Computed values

rhombohedral Ca₂LaBiO₆ (R-3, No. 148), (11-20) face, 12.0 Å thick film by SOGGA → VBM depth below vacuum 5.5 eV